ordered ZnS0.5Se0.5 (P3m1, no. 156) (+1.6% biaxial strain in the (0001) plane) was studied in Stillinger-Weber (force field), where its wavenumber of the lowest-lying optical phonon at the Brillouin zone centre (negative if imaginary) equals 97.79 cm⁻¹.
LaCo2B2 (I4/mmm) (+3% uniaxial strain along [001], other dimensions held) was studied in CHGNet 0.3.0 (machine-learned potential), where its wavenumber of the lowest-lying optical phonon at the Brillouin zone centre (negative if imaginary) equals 72.33 cm⁻¹.
In2AlSb3 (I-4m2, no. 119) was studied in DFT (PBEsol), where its wavenumber of the lowest-lying optical phonon at the Brillouin zone centre (negative if imaginary) equals 35.93 cm⁻¹, its lattice thermal conductivity (κxx + κyy + κzz)/3 at room temperature equals 9.732 W/(m·K), its phonon thermal conductivity perpendicular to the c-axis at room temperature equals 11.25 W/(m·K) and its isotopically pure lattice thermal conductivity κ_pure at room temperature, averaged over x, y and z equals 9.787 W/(m·K).
purple plague (AuAl2) (Fm-3m, no. 225) (+1.6% biaxial strain in the (110) plane) was studied in PET-OMat-S (machine-learned potential), where its wavenumber of the lowest-lying optical phonon at the Brillouin zone centre (negative if imaginary) equals 197.7 cm⁻¹.
TiWRuC (P63mc, no. 186) was studied in DFT (PBEsol), where its wavenumber of the lowest-lying optical phonon at the Brillouin zone centre (negative if imaginary) equals 41.51 cm⁻¹, its ab-plane electron-phonon resistivity at room temperature equals 31.91 uOhm cm, its c-axis electron-phonon resistivity at room temperature equals 53.19 uOhm cm, its λep equals 0.687 and its electronic mean free path at room temperature equals 2.807 nm.
zinc-blende CdTe (F-43m, no. 216) (-2% biaxial strain in the (001) plane) was studied in PET-MAD-S 1.6 (machine-learned potential), where its wavenumber of the lowest-lying optical phonon at the Brillouin zone centre (negative if imaginary) equals 136.1 cm⁻¹.
PdPtSn2 (P-3m1, no. 164) was studied in DFT (PBEsol), where its wavenumber of the lowest-lying optical phonon at the Brillouin zone centre (negative if imaginary) equals 94.30 cm⁻¹, its ab-plane electron-phonon resistivity at room temperature equals 6.901 uOhm cm, its c-axis electron-phonon resistivity at room temperature equals 18.05 uOhm cm, its λep equals 0.381 and its electronic mean free path at room temperature equals 12.31 nm.
Within PET-MAD-S 1.6 (machine-learned potential), HfZrNb2N4 (I-4m2, no. 119) is found to have a wavenumber of the lowest-lying optical phonon at the Brillouin zone centre (negative if imaginary) of -152.5 cm⁻¹.
As measured, SiC (6H, P63mc) has a thermal conductivity of 4.9 W/(cm K) (single crystal, in the basal plane, 300 K, n-type, N impurity 1e17 per cm3, longitudinal heat flow). As measured, unstrained SiC (6H, P63mc) has a thermal conductivity of 5 W/(cm K) and a thermal conductivity of 273 W/(m K) (single crystal, along c, 300 K, semi-insulating). wurtzite SiC (+1.6% biaxial strain in the (0001) plane) was studied in DFT (PBEsol), where its wavenumber of the lowest-lying optical phonon at the Brillouin zone centre (negative if imaginary) equals 253.9 cm⁻¹, its lattice thermal conductivity (κxx + κyy + κzz)/3 at room temperature equals 371.7 W/(m·K), its phonon thermal conductivity perpendicular to the c-axis at room temperature equals 384.4 W/(m·K), its κph ∥ c at room temperature equals 346.3 W/(m·K) and its isotopically pure lattice thermal conductivity κ_pure at room temperature, averaged over x, y and z equals 414.1 W/(m·K).
Within PET-OMat-S (machine-learned potential), Ga3AlAs4 (Amm2) is found to have a wavenumber of the lowest-lying optical phonon at the Brillouin zone centre (negative if imaginary) of 56.59 cm⁻¹.
YSc2InN4 (P4mm, no. 99) (-1.5% biaxial strain in the (001) plane) was studied in r2SCAN meta-GGA, where its wavenumber of the lowest-lying optical phonon at the Brillouin zone centre (negative if imaginary) equals 113.3 cm⁻¹.
Ti2CuAl (P4/mmm, no. 123) was studied in r2SCAN meta-GGA, where its wavenumber of the lowest-lying optical phonon at the Brillouin zone centre (negative if imaginary) equals 157.8 cm⁻¹, its ab-plane electron-phonon resistivity at room temperature equals 29.37 uOhm cm, its c-axis electron-phonon resistivity at room temperature equals 48.36 uOhm cm, its λep equals 0.392 and its electronic mean free path at room temperature equals 4.600 nm.